DFT results

1. SnCrO2 (space group P6_3/mmc, #194), spins parallel: MS0 largest single-site spin moment (m_max) 2.865 Bohr magnetons
2. AlCuCsF6 (space group C2, #5), on the lattice of CsAgAlF6: r²SCAN+rVV10 largest single-site spin moment (m_max) 0.789 Bohr magnetons
3. Th3NpO4Se4 (space group I4mm): DFT (PBEsol) largest single-site spin moment (m_max) 3.185 Bohr magnetons, energy of mixing ΔE_mix (reference states: NpOSe and ThOSe, both in space group P4/nmm) 36.59 meV/atom
4. FeCuBr2I2 (space group P1, #1), +1% biaxial strain in the (010) plane: DFT (r2SCAN) largest single-site spin moment (m_max) 3.729 Bohr magnetons, elastic strain energy 0.444 meV/atom, direction-averaged in-plane stress σip (positive for tension) 0.204 GPa
5. CuNiO2 (space group C2/m), +0.5% biaxial strain in the (001) plane: r²SCAN+rVV10 (remark: doubtful) largest single-site spin moment (m_max) 1.553 Bohr magnetons, elastic strain energy 0.434 meV/atom, direction-averaged in-plane stress σip (positive for tension) 1.483 GPa
6. Fr2CuCl5 (space group P4/mmm), +1.5% biaxial strain in the (001) plane, other dimensions held: DFT (PBEsol) (remark: doubtful: the k-mesh, or the interpolation on it, may be too coarse) largest single-site spin moment (m_max) 0.292 Bohr magnetons
7. RbCrSe2 (space group R-3m), (11-20) surface, 7.6 Å film: DFT (PBEsol) largest single-site spin moment (m_max) 3.048 Bohr magnetons
8. ordered MnClBr0.5I0.5 (space group Cm, #8), spins 120° spiral: rev-vdW-DF2 largest single-site spin moment (m_max) 4.397 Bohr magnetons, energy difference ΔE with respect to the FM-initialised solution -21.73 meV per Mn atom
9. MoLi2NaF6 (space group R-3, #148), +3% uniaxial strain along [0001], other dimensions held: optB88-vdW largest single-site spin moment (m_max) 2.542 Bohr magnetons
10. Mn2N (space group Pnnm, #58), -1% biaxial strain in the (001) plane: hybrid DFT (HSE06) largest single-site spin moment (m_max) 3.197 Bohr magnetons; vs experiment: unstrained Mn2N (orthorhombic, Pbcn): ordered moment = 1.6 μB (for Mn, 120 K)
11. WCuO3F2 (space group P2_1/m, #11), at 16 GPa: hybrid DFT (HSE06) largest single-site spin moment (m_max) 0.802 Bohr magnetons
12. Ni2BaGe2O7 (space group I4/mmm, #139): MS0 (remark: not the ground state) largest single-site spin moment (m_max) 1.704 Bohr magnetons